DFT results

1. GdNSn [P4/nmm], 2 GPa: HSE06 minimum optical phonon frequency ω<sub>min</sub> at the Γ point (imaginary modes negative) 27.19 cm⁻¹
2. ScSn [Cmcm]: PBEsol minimum optical phonon frequency ω<sub>min</sub> at the Γ point (imaginary modes negative) 70.74 cm⁻¹
3. HfLa<sub>2</sub>O<sub>6</sub>Pb [R3]: SevenNet-0 (machine-learned potential) minimum optical phonon frequency ω<sub>min</sub> at the Γ point (imaginary modes negative) 69.17 cm⁻¹
4. O1-NiO<sub>2</sub> [P-3m1]: MACE-MPA-0+D3(BJ) (machine-learned potential) (remark: doubtful: it relaxed to a cell whose proportions differ from the given one's by over 8%) minimum optical phonon frequency ω<sub>min</sub> at the Γ point (imaginary modes negative) 436.3 cm⁻¹